Simulation summary

| Compound | Space group | Method | Result |
|---|---|---|---|
| Tl9AmPo6 | I4/m | r²SCAN+rVV10 | convex hull distance ΔE_hull 0.0 meV per atom; cohesive energy of the solid 2.81 eV per atom; electronic density of states at the Fermi level N(EF) 0.37 per eV per atom; unrenormalized Sommerfeld coefficient γ0 13.9 mJ/(mol K²); D_calc 10.21 g/cm^3; energy of formation including the spin-orbit interaction -0.333 eV per atom |
| GaCa2Si | P21/m | r2SCAN | convex hull distance ΔE_hull 11 meV per atom; cohesive energy of the solid 3.51 eV per atom; electronic density of states at the Fermi level N(EF) 0.37 per eV per atom; unrenormalized Sommerfeld coefficient γ0 3.48 mJ/(mol K²); D_calc 2.95 g/cm^3 |